First-principles data

formula	symmetry	system	method	remark	result
CuGa3As2Se2	P-4m2	holes	r2SCAN + SOC	The undoped crystal's own electrons and holes change the coefficient by 10 μV/K or more up to 10¹⁹ per cm³ at 600 K and up to 10²⁰ at 900 K, and the second set's often at heavier doping and lower temperature too. Those values, of which some even have their sign reversed, hang on the gap, and on giving electrons and holes the same relaxation time. r2SCAN usually makes a gap too narrow. HSE06 gives these bands a gap of 0.91 eV	highest power factor over relaxation time (300 K) 10 ×10¹⁰ W/(m K² s); highest power factor over relaxation time (600 K) 30 ×10¹⁰ W/(m K² s); highest power factor over relaxation time (900 K) 48 ×10¹⁰ W/(m K² s)
Rb2LiVO4 (rubidium lithium vanadium oxide)	Cmc2_1	holes	HSE06 + SOC	The holes are so heavy that they may hop rather than move in bands, which the calculation assumes	highest power factor over relaxation time (300 K) 12 ×10¹⁰ W/(m K² s); highest power factor over relaxation time (600 K) 15 ×10¹⁰ W/(m K² s); highest power factor over relaxation time (900 K) 14 ×10¹⁰ W/(m K² s)
InAlS3	Cmc21	electrons	r2SCAN + SOC	-	highest power factor over relaxation time (with a coefficient of at least 100 microvolt per K, 600 K) 16 ×10¹⁰ W/(m K² s)
LaSnF7	P21/c	electrons	HSE06 + SOC	-	highest power factor over relaxation time (300 K) 3.6 ×10¹⁰ W/(m K² s); highest power factor over relaxation time (600 K) 9.3 ×10¹⁰ W/(m K² s); highest power factor over relaxation time (900 K) 13 ×10¹⁰ W/(m K² s)
β-SnF2	P212121	electrons	r2SCAN + SOC	-	highest power factor over relaxation time (300 K) 12 ×10¹⁰ W/(m K² s); highest power factor over relaxation time (600 K) 34 ×10¹⁰ W/(m K² s); highest power factor over relaxation time (900 K) 55 ×10¹⁰ W/(m K² s)
Ag3O4P	C2/c	holes	HSE06 + SOC	-	highest power factor over relaxation time (300 K) 11 ×10¹⁰ W/(m K² s); highest power factor over relaxation time (600 K) 21 ×10¹⁰ W/(m K² s); highest power factor over relaxation time (900 K) 25 ×10¹⁰ W/(m K² s)
CuCd2GaTe4 (copper cadmium gallium telluride)	I-42m	electron carriers	r2SCAN + SOC	The undoped crystal's own electrons and holes change the coefficient by 10 μV/K or more up to 10¹⁸ per cm³ at 900 K, and the second set's often at heavier doping and lower temperature too. Those values hang on the gap, and on giving electrons and holes the same relaxation time. r2SCAN usually makes a gap too narrow. HSE06 gives these bands a gap of 1.09 eV	highest power factor over relaxation time (300 K) 3.7 ×10¹⁰ W/(m K² s); highest power factor over relaxation time (600 K) 13 ×10¹⁰ W/(m K² s); highest power factor over relaxation time (900 K) 25 ×10¹⁰ W/(m K² s)
zinc-blende MgS	-	electron carriers	HSE06 + SOC	-	highest power factor over relaxation time (with a coefficient of at least 100 microvolt per K, 300 K) 2.1 ×10¹⁰ W/(m K² s); highest power factor over relaxation time (with a coefficient of at least 100 microvolt per K, 600 K) 9.8 ×10¹⁰ W/(m K² s); highest power factor over relaxation time (with a coefficient of at least 100 microvolt per K, 900 K) 42 ×10¹⁰ W/(m K² s)
GeHgS	P3m1	electron carriers	r2SCAN + SOC	The undoped crystal's own electrons and holes change the coefficient by 10 μV/K or more up to 10¹⁹ per cm³ at 900 K, and the second set's often at heavier doping and lower temperature too. Those values hang on the gap, and on giving electrons and holes the same relaxation time. r2SCAN usually makes a gap too narrow. HSE06 gives these bands a gap of 0.94 eV	highest power factor over relaxation time (300 K) 11 ×10¹⁰ W/(m K² s); highest power factor over relaxation time (600 K) 29 ×10¹⁰ W/(m K² s); highest power factor over relaxation time (900 K) 61 ×10¹⁰ W/(m K² s)
TlLuS2 (thallium lutetium sulfide)	R-3m	holes	r2SCAN + SOC	-	highest power factor over relaxation time (300 K) 3.2 ×10¹⁰ W/(m K² s); highest power factor over relaxation time (600 K) 8.6 ×10¹⁰ W/(m K² s); highest power factor over relaxation time (900 K) 15 ×10¹⁰ W/(m K² s)
GeO3Sr	P-1	holes	r2SCAN + SOC	The holes are so heavy that they may hop rather than move in bands, which the calculation assumes	highest power factor over relaxation time (300 K) 6.2 ×10¹⁰ W/(m K² s); highest power factor over relaxation time (600 K) 5.2 ×10¹⁰ W/(m K² s); highest power factor over relaxation time (900 K) 4.8 ×10¹⁰ W/(m K² s)
Ga4GeSb2Te	I-42m	holes	r2SCAN + SOC	The undoped crystal's own electrons and holes change the coefficient by 10 μV/K or more up to 10¹⁸ per cm³ at 600 K and up to 10¹⁹ at 900 K, and the second set's often at heavier doping and lower temperature too. Those values, of which some even have their sign reversed, hang on the gap, and on giving electrons and holes the same relaxation time. r2SCAN usually makes a gap too narrow. HSE06 gives these bands a gap of 0.74 eV	highest power factor over relaxation time (300 K) 5.1 ×10¹⁰ W/(m K² s); highest power factor over relaxation time (600 K) 19 ×10¹⁰ W/(m K² s); highest power factor over relaxation time (900 K) 40 ×10¹⁰ W/(m K² s)
MgSeO3	Pnma	electrons	HSE06 + SOC	-	highest power factor over relaxation time (300 K) 13 ×10¹⁰ W/(m K² s); highest power factor over relaxation time (600 K) 31 ×10¹⁰ W/(m K² s); highest power factor over relaxation time (900 K) 45 ×10¹⁰ W/(m K² s)
CuHgInTe3 (copper mercury indium telluride)	Cm	electron carriers	HSE06 + SOC	-	highest power factor over relaxation time (with a coefficient of at least 100 microvolt per K, 600 K) 2.2 ×10¹⁰ W/(m K² s)
H3KMgN2	Pnma	electron carriers	r2SCAN + SOC	-	highest power factor over relaxation time (300 K) 2.7 ×10¹⁰ W/(m K² s); highest power factor over relaxation time (600 K) 7.3 ×10¹⁰ W/(m K² s); highest power factor over relaxation time (900 K) 13 ×10¹⁰ W/(m K² s)
La2SnO5 (lanthanum tin oxide)	Pnma	electron carriers	r2SCAN + SOC	-	highest power factor over relaxation time (300 K) 2.9 ×10¹⁰ W/(m K² s); highest power factor over relaxation time (600 K) 7.4 ×10¹⁰ W/(m K² s); highest power factor over relaxation time (900 K) 12 ×10¹⁰ W/(m K² s)